{"compound": "MgS2O6Cl2", "space_group": "P-3", "method": "optB86b-vdW", "crystallographic density Dx [g/cm³]": 2.07, "energy relative to competing phases [meV atom⁻¹]": -26}
{"compound": "SrCdZn2O4", "space_group": "I-42m", "method": "r²SCAN", "crystallographic density Dx [g/cm³]": 5.53, "energy relative to competing phases [meV atom⁻¹]": 126, "energy of cohesion [eV/atom]": 3.88}
{"compound": "Cs2ZnGeS4", "space_group": "C2", "method": "r²SCAN", "crystallographic density Dx [g/cm³]": 3.51, "energy relative to competing phases [meV atom⁻¹]": 7, "energy of cohesion [eV/atom]": 3.42}
{"compound": "Ca6Se3TeS2", "space_group": "C2/m", "method": "HSE", "crystallographic density Dx [g/cm³]": 3.530, "mean NN distance [Å]": 2.892, "a [Å]": 13.24, "unit cell dimension b [Å]": 5.967, "c-axis lattice parameter [Å]": 8.392, "conventional-cell β [degrees]": 108.4}
{"compound": "NaSrCaGeN3", "space_group": "C2/c", "method": "r²SCAN", "crystallographic density Dx [g/cm³]": 4.19, "energy relative to competing phases [meV atom⁻¹]": 121, "energy of cohesion [eV/atom]": 3.90}
{"compound": "TiWN2", "space_group": "P63/mmc", "method": "r²SCAN", "crystallographic density Dx [g/cm³]": 11.01, "energy of cohesion [eV/atom]": 6.53, "density of states at the Fermi level [per eV per atom]": 0.509}
{"compound": "glassy Hf0.61Zr0.21La0.18O1.91", "method": "r²SCAN+rVV10", "remark": "a learned potential made the glass", "mass density ρm [g/cm³]": 7.99}
{"compound": "melt-quenched amorphous Cu0.66Ir0.2Al0.08Zr0.06", "method": "r²SCAN", "remark": "a learned potential made the glass", "dens. [g/cm³]": 11.096, "formation energy [eV/atom]": -0.111}
{"compound": "glassy Si0.23As0.11Te0.08Se0.58", "method": "r²SCAN+rVV10", "remark": "a learned potential made the glass", "dens. [g/cm³]": 3.674, "Young's modulus E [GPa]": 11.429, "mean coordination number ⟨r⟩": 2.573, "bond length (mean) [Å]": 2.353, "formation energy [eV/atom]": -0.278}
{"compound": "IrCuAl6", "space_group": "P4/mmm", "method": "r²SCAN", "crystallographic density Dx [g/cm³]": 6.033, "mean NN distance [Å]": 2.710, "a [Å]": 5.438, "c-axis lattice parameter [Å]": 3.888, "average distance from the Ir site to its 12 nearest neighbors [Å]": 2.735}
{"compound": "Bi2InTaO7", "space_group": "Imma", "method": "r²SCAN", "crystallographic density Dx [g/cm³]": 9.05, "energy relative to competing phases [meV atom⁻¹]": 54, "energy of cohesion [eV/atom]": 5.15}
{"compound": "Sr2RuNbO6", "space_group": "P63/mmc", "method": "r²SCAN", "crystallographic density Dx [g/cm³]": 6.02, "energy relative to competing phases [meV atom⁻¹]": 21, "energy of cohesion [eV/atom]": 6.01, "density of states at the Fermi level [per eV per atom]": 0.05}